Computed values

crystal & space group & functional & result \\
\hline
C$_{10}$H$_{11}$NO$_4$ & P$\bar{1}$ & r²SCAN+rVV10 & second-order elastic constant C$_{11}$ 27.4 GPa; second-order elastic constant C$_{12}$ 11.1 GPa; second-order elastic constant C$_{13}$ 18.2 GPa; second-order elastic constant C$_{22}$ 17.0 GPa; second-order elastic constant C$_{23}$ 10.9 GPa; second-order elastic constant C$_{33}$ 51.5 GPa \\
C$_{12}$H$_{12}$CrO$_6$ & R3 & r²SCAN+rVV10 & second-order elastic constant C$_{11}$ 24.3 GPa; second-order elastic constant C$_{12}$ 7.1 GPa; second-order elastic constant C$_{13}$ 8.7 GPa; second-order elastic constant C$_{33}$ 24.9 GPa; second-order elastic constant C$_{44}$ 5.6 GPa; second-order elastic constant C$_{14}$ 0.8 GPa \\
Y$_2$OsB$_6$ & Pbam & r²SCAN & second-order elastic constant C$_{44}$ 196 GPa; second-order elastic constant C$_{55}$ 201 GPa; second-order elastic constant C$_{66}$ 217 GPa \\
Ta$_2$RhIrSn$_2$ & Pm & r²SCAN & second-order elastic constant C$_{44}$ 76.2 GPa; second-order elastic constant C$_{55}$ 76.3 GPa; second-order elastic constant C$_{66}$ 80.9 GPa; second-order elastic constant C$_{15}$ -6.6 GPa; second-order elastic constant C$_{25}$ 6.6 GPa; second-order elastic constant C$_{35}$ 0.0 GPa \\
SrPdAgAs$_2$ & P4/nmm & r²SCAN & second-order elastic constant C$_{11}$ 123 GPa; second-order elastic constant C$_{12}$ 53.0 GPa; second-order elastic constant C$_{13}$ 64.4 GPa; second-order elastic constant C$_{33}$ 123 GPa; second-order elastic constant C$_{44}$ 36.5 GPa; second-order elastic constant C$_{66}$ 21.6 GPa \\
TaNb2Mn3 & P4/mmm & r²SCAN & second-order elastic constant C$_{11}$ 471 GPa; second-order elastic constant C$_{12}$ 123 GPa; second-order elastic constant C$_{13}$ 123 GPa; second-order elastic constant C$_{33}$ 471 GPa; second-order elastic constant C$_{44}$ 84.4 GPa; second-order elastic constant C$_{66}$ 85.1 GPa \\
Sc$_2$AgGe$_2$ & P4/mbm & r²SCAN & second-order elastic constant C$_{11}$ 155 GPa; second-order elastic constant C$_{12}$ 67.4 GPa; second-order elastic constant C$_{13}$ 67.5 GPa; second-order elastic constant C$_{33}$ 158 GPa; second-order elastic constant C$_{44}$ 73.0 GPa; second-order elastic constant C$_{66}$ 64.4 GPa \\
LaAgZnGa$_2$ & I$\bar{4}$m2 & r²SCAN & second-order elastic constant C$_{11}$ 146 GPa; second-order elastic constant C$_{12}$ 36.3 GPa; second-order elastic constant C$_{13}$ 62.2 GPa; second-order elastic constant C$_{33}$ 124 GPa; second-order elastic constant C$_{44}$ 52.1 GPa; second-order elastic constant C$_{66}$ 39.8 GPa \\
Y$_4$RuPd$_3$ & P4/mmm & r²SCAN & second-order elastic constant C$_{11}$ 171 GPa; second-order elastic constant C$_{12}$ 61.1 GPa; second-order elastic constant C$_{13}$ 73.8 GPa; second-order elastic constant C$_{33}$ 156 GPa; second-order elastic constant C$_{44}$ 35.1 GPa; second-order elastic constant C$_{66}$ 33.5 GPa \\
Ca3MgTe4 & Cmmm & r²SCAN+rVV10 & second-order elastic constant C$_{44}$ 22.6 GPa; second-order elastic constant C$_{55}$ 37.3 GPa; second-order elastic constant C$_{66}$ 22.7 GPa \\
SrYPd$_2$Ga$_2$ & P$\bar{3}$m1 & r²SCAN & second-order elastic constant C$_{11}$ 119 GPa; second-order elastic constant C$_{12}$ 76.6 GPa; second-order elastic constant C$_{13}$ 49.1 GPa; second-order elastic constant C$_{33}$ 76.7 GPa; second-order elastic constant C$_{44}$ 22.3 GPa; second-order elastic constant C$_{14}$ 1.1 GPa \\
NiPt$_2$Sn$_4$ & R$\bar{3}$m & r²SCAN & second-order elastic constant C$_{11}$ 169 GPa; second-order elastic constant C$_{12}$ 103 GPa; second-order elastic constant C$_{13}$ 81.8 GPa; second-order elastic constant C$_{33}$ 201 GPa; second-order elastic constant C$_{44}$ 51.6 GPa; second-order elastic constant C$_{14}$ 5.7 GPa \\
ZrTi$_2$Pd$_4$P$_4$ & Pm & r²SCAN & second-order elastic constant C$_{11}$ 201 GPa; second-order elastic constant C$_{12}$ 115 GPa; second-order elastic constant C$_{13}$ 109 GPa; second-order elastic constant C$_{22}$ 223 GPa; second-order elastic constant C$_{23}$ 124 GPa; second-order elastic constant C$_{33}$ 288 GPa \\
CuFeCr$_4$Se$_4$S$_4$ & F$\bar{4}$3m & r²SCAN & second-order elastic constant C$_{11}$ 127 GPa; second-order elastic constant C$_{12}$ 60.6 GPa; second-order elastic constant C$_{44}$ 43.8 GPa \\
InVO(PO4) & P-1 & r²SCAN+U & second-order elastic constant C$_{11}$ 204 GPa; second-order elastic constant C$_{12}$ 68.9 GPa; second-order elastic constant C$_{13}$ 71.7 GPa; second-order elastic constant C$_{22}$ 278 GPa; second-order elastic constant C$_{23}$ 55.3 GPa; second-order elastic constant C$_{33}$ 183 GPa \\
ZrTaS$_4$ & C2/m & r²SCAN+rVV10 & second-order elastic constant C$_{46}$ -17.9 GPa \\
Y$_5$Cu$_4$Au & P4/mmm & r²SCAN & second-order elastic constant C$_{11}$ 127 GPa; second-order elastic constant C$_{12}$ 52.7 GPa; second-order elastic constant C$_{13}$ 53.5 GPa; second-order elastic constant C$_{33}$ 128 GPa; second-order elastic constant C$_{44}$ 36.7 GPa; second-order elastic constant C$_{66}$ 36.8 GPa \\
Zn2SnGeP4 & I-4 & r²SCAN & second-order elastic constant C$_{16}$ -0.5 GPa \\
CoAgAl2 & P4/mmm & r²SCAN & second-order elastic constant C$_{11}$ 235 GPa; second-order elastic constant C$_{12}$ 81.4 GPa; second-order elastic constant C$_{13}$ 110 GPa; second-order elastic constant C$_{33}$ 153 GPa; second-order elastic constant C$_{44}$ 83.5 GPa; second-order elastic constant C$_{66}$ 94.3 GPa \\
Li4TeO5 & P-1 & r²SCAN & second-order elastic constant C$_{44}$ 60.3 GPa; second-order elastic constant C$_{55}$ 66.3 GPa; second-order elastic constant C$_{66}$ 51.3 GPa; second-order elastic constant C$_{14}$ -0.8 GPa; second-order elastic constant C$_{15}$ 11.0 GPa; second-order elastic constant C$_{16}$ -4.3 GPa \\
Rb$_4$TlCl$_5$ & I4/m & r²SCAN+rVV10 & second-order elastic constant C$_{16}$ 8.5 GPa \\
Ag$_2$AuSn$_2$ & P$\bar{1}$ & r²SCAN & second-order elastic constant C$_{45}$ -0.1 GPa; second-order elastic constant C$_{46}$ -0.1 GPa; second-order elastic constant C$_{56}$ -0.2 GPa \\
TaMoZn$_4$ & F$\bar{4}$3m & r²SCAN & second-order elastic constant C$_{11}$ 337 GPa; second-order elastic constant C$_{12}$ 98.3 GPa; second-order elastic constant C$_{44}$ 104 GPa \\
K$_2$Mg(CO$_3$)$_2$ & R$\bar{3}$m & r²SCAN & second-order elastic constant C$_{11}$ 179 GPa; second-order elastic constant C$_{12}$ 55.3 GPa; second-order elastic constant C$_{13}$ 31.6 GPa; second-order elastic constant C$_{33}$ 64.0 GPa; second-order elastic constant C$_{44}$ 10.0 GPa; second-order elastic constant C$_{14}$ 0.7 GPa \\
Rb2Si2S5 & C2/c & r²SCAN+rVV10 & second-order elastic constant C$_{44}$ 6.4 GPa; second-order elastic constant C$_{55}$ 7.9 GPa; second-order elastic constant C$_{66}$ 10.8 GPa; second-order elastic constant C$_{15}$ -4.5 GPa; second-order elastic constant C$_{25}$ -0.6 GPa; second-order elastic constant C$_{35}$ -4.9 GPa \\
SrAgAu$_2$In & I$\bar{4}$m2 & r²SCAN & second-order elastic constant C$_{11}$ 78.7 GPa; second-order elastic constant C$_{12}$ 59.0 GPa; second-order elastic constant C$_{13}$ 63.7 GPa; second-order elastic constant C$_{33}$ 114 GPa; second-order elastic constant C$_{44}$ 22.0 GPa; second-order elastic constant C$_{66}$ 20.1 GPa \\
La4CuMn3O12 & P-1 & r²SCAN+U & second-order elastic constant C$_{24}$ -2.4 GPa; second-order elastic constant C$_{25}$ -0.9 GPa; second-order elastic constant C$_{26}$ 6.4 GPa; second-order elastic constant C$_{34}$ -1.8 GPa; second-order elastic constant C$_{35}$ 4.1 GPa; second-order elastic constant C$_{36}$ 0.4 GPa \\
BaBi$_3$Fe$_3$TiO$_{12}$ & R3 & r²SCAN+U & second-order elastic constant C$_{11}$ 236 GPa; second-order elastic constant C$_{12}$ 100 GPa; second-order elastic constant C$_{13}$ 40.2 GPa; second-order elastic constant C$_{33}$ 162 GPa; second-order elastic constant C$_{44}$ 36.2 GPa; second-order elastic constant C$_{14}$ -24.3 GPa \\
Mn5Si & C2/m & r²SCAN & second-order elastic constant C$_{44}$ 140 GPa; second-order elastic constant C$_{55}$ 67.8 GPa; second-order elastic constant C$_{66}$ 112 GPa; second-order elastic constant C$_{15}$ 32.6 GPa; second-order elastic constant C$_{25}$ 7.3 GPa; second-order elastic constant C$_{35}$ -13.8 GPa \\
BaCo2Al5 & Immm & r²SCAN & second-order elastic constant C$_{11}$ 144 GPa; second-order elastic constant C$_{12}$ 37.3 GPa; second-order elastic constant C$_{13}$ 4.4 GPa; second-order elastic constant C$_{22}$ 162 GPa; second-order elastic constant C$_{23}$ 48.0 GPa; second-order elastic constant C$_{33}$ 89.7 GPa \\
Y$_4$O$_4$Se$_3$ & Amm2 & r²SCAN & second-order elastic constant C$_{44}$ 49.1 GPa; second-order elastic constant C$_{55}$ 7.6 GPa; second-order elastic constant C$_{66}$ 61.4 GPa \\
FeAsP & P2$_1$/c & r²SCAN & second-order elastic constant C$_{44}$ 185 GPa; second-order elastic constant C$_{55}$ 180 GPa; second-order elastic constant C$_{66}$ 98.7 GPa; second-order elastic constant C$_{15}$ -1.2 GPa; second-order elastic constant C$_{25}$ 0.4 GPa; second-order elastic constant C$_{35}$ -0.2 GPa \\